First-principles data

B3As2Sb [Imm2], +3% uniaxial strain along [010], other dimensions held; LDA; E(ε) − E(0): 11.61 meV atom⁻¹; σ_uniaxial (tensile > 0): 8.220 GPa
CuGaSeTe [I212121], ε_biax = +2.4% in the (100) plane, all other strains zero; r2SCAN; E(ε) − E(0): 11.17 meV atom⁻¹; mean in-plane stress (negative in compression): 2.867 GPa
PbGeSeO6 [P312], -0.75% [0001] uniaxial strain; MACE-MPA-0 (machine-learned potential); E(ε) − E(0): 0.251 meV atom⁻¹; σ_uniaxial (tensile > 0): -0.802 GPa
ordered Ti0.25Zr0.75S0.25Se1.75 [P3m1], +1% equibiaxial strain in (0001); rVV10; E(ε) − E(0): 1.808 meV atom⁻¹; mean in-plane stress (negative in compression): 1.190 GPa